Hf₃Ni₄As₄ (I-42m) / r2SCAN / K/G 1.88 / longitudinal speed of sound 4.94 km/s / shear-wave speed cs 2.75 km/s / average sound velocity 3.07 km/s / characteristic Debye temperature Θ 354 K / minimum phonon thermal conductivity 0.87 W m⁻¹ K⁻¹
Zr₃NiPt₂Al₃ (P-62m) / r2SCAN (remark: metallic, and in good metals electrons carry most of the heat) / K/G 2.03 / longitudinal speed of sound 5.55 km/s / shear-wave speed cs 3.03 km/s / average sound velocity 3.38 km/s / characteristic Debye temperature Θ 390 K / minimum phonon thermal conductivity 0.97 W m⁻¹ K⁻¹
ZrRuSi (Pnma) / r2SCAN (remark: metallic, and in good metals electrons carry most of the heat) / K/G 2.12 / longitudinal speed of sound 6.44 km/s / shear-wave speed cs 3.46 km/s / average sound velocity 3.87 km/s / characteristic Debye temperature Θ 456 K / minimum phonon thermal conductivity 1.2 W m⁻¹ K⁻¹
La3Mg4In4 (Immm) / r2SCAN (remark: metallic, and in good metals electrons carry most of the heat) / K/G 1.36 / longitudinal speed of sound 4.32 km/s / shear-wave speed cs 2.63 km/s / average sound velocity 2.91 km/s / characteristic Debye temperature Θ 287 K / minimum phonon thermal conductivity 0.59 W m⁻¹ K⁻¹
Ti₈FeRh₃ (P4/mmm) / r2SCAN (remark: metallic, and in good metals electrons carry most of the heat) / K/G 1.79 / longitudinal speed of sound 5.98 km/s / shear-wave speed cs 3.38 km/s / average sound velocity 3.76 km/s / characteristic Debye temperature Θ 455 K / minimum phonon thermal conductivity 1.2 W m⁻¹ K⁻¹
Sc₂MgCoC (P4/mmm) / r2SCAN (remark: metallic, and in good metals electrons carry most of the heat) / K/G 1.45 / longitudinal speed of sound 7.23 km/s / shear-wave speed cs 4.33 km/s / average sound velocity 4.80 km/s / characteristic Debye temperature Θ 567 K / minimum phonon thermal conductivity 1.4 W m⁻¹ K⁻¹
Sr₂CaGa (P4/mmm) / r2SCAN (remark: metallic, and in good metals electrons carry most of the heat) / K/G 1.44 / longitudinal speed of sound 3.60 km/s / shear-wave speed cs 2.16 km/s / average sound velocity 2.39 km/s / characteristic Debye temperature Θ 211 K / minimum phonon thermal conductivity 0.38 W m⁻¹ K⁻¹
V₂MnPd₉ (P4/mmm) / r2SCAN (remark: metallic, and in good metals electrons carry most of the heat) / K/G 2.51 / longitudinal speed of sound 5.04 km/s / shear-wave speed cs 2.57 km/s / average sound velocity 2.88 km/s / characteristic Debye temperature Θ 350 K / minimum phonon thermal conductivity 0.94 W m⁻¹ K⁻¹